Task: estimate the DFT-PBEsol result for delafossite AgInO2 (R-3m) (+2.4% biaxial strain in the (0001) plane).
Answer: lowest optical phonon at the zone centre (negative if imaginary) 86.33 cm⁻¹, mean lattice thermal conductivity at 300 K 16.51 W/(m K), lattice thermal conductivity across the c axis at 300 K 13.83 W/(m K), lattice thermal conductivity along the c axis at 300 K 21.86 W/(m K) and mean lattice thermal conductivity at 300 K with a single isotope of each element 16.59 W/(m K)